First-principles data

Gd2MnCl (space group P3m1, #156) / GGA-PBE / ρ 6.16 g/cc / formation energy with respect to competing phases 33 meV atom⁻¹ / atomization energy per atom 3.93 eV atom⁻¹ / total DOS at the Fermi energy 0.79 per eV per atom
arsenic telluride (space group C2/m, #12), free-standing 2D crystal, number of layers: 3 / PET-OMat-S+D3(BJ) (machine-learned potential) / cleaving energy 0.58 J m⁻²
LiCuGa (space group P-3m1) / a learned potential, quasi-harmonic to first order, on a structure that the potential relaxed and DFT didn't / α_L (directional avg., 300 K, ML potential) 24.7 ×10⁻⁶ K⁻¹ / Grüneisen γ (300 K, ML potential) 1.77 / thermal pressure coefficient αK_T at 300 K (MLIP) 4.99 MPa/K / MLIP-predicted coefficient of thermal expansion α_a at 300 K 25.5 ×10⁻⁶ K⁻¹ / linear thermal expansivity parallel to b at T = 300 K (machine-learned force field) 25.5 ×10⁻⁶ K⁻¹ / thermal expansion coefficient along the c axis at 300 K from a machine-learned potential 22.9 ×10⁻⁶ K⁻¹
NaCu2SbS4 (space group I-42m, #121) / r²SCAN / cell volume per atom 21.6 Å^3/atom
TiTa2Ir5 (space group P4/mmm, #123) / GGA-PBE / ρ 18.53 g/cc / formation energy with respect to competing phases 74 meV atom⁻¹ / atomization energy per atom 7.91 eV atom⁻¹ / total DOS at the Fermi energy 0.86 per eV per atom
spinel Lu2MgSe4 / a fit to the RPA's screening (on r2SCAN's bands) / inverse range of the dielectric screening 1.22 Å⁻¹
CsNa2NiO3 (space group Pmmn, #59) / r²SCAN / ρ 4.00 g/cc / formation energy with respect to competing phases 37 meV atom⁻¹ / atomization energy per atom 3.62 eV atom⁻¹
WSeTe, free-standing 2D crystal, double layer, interlayer rotation 180°, Te at the W top site / HSE06 / calculated minimum direct band gap 1.379 eV
MgInPb2 (space group P4/mmm, #123) / r²SCAN / cell volume per atom 27.4 Å^3/atom
Cd2Ge3O8 (space group C2/m) / r²SCAN / magnetic moment 0.00 μB per atom
PbCuO2 (space group P4/nmm) / HSE06 / calculated energy gap 0.52 eV
SrCa3Cu (space group Cmcm, #63) / r²SCAN / ρ 2.38 g/cc / formation energy with respect to competing phases 13 meV atom⁻¹ / atomization energy per atom 2.43 eV atom⁻¹ / total DOS at the Fermi energy 0.83 per eV per atom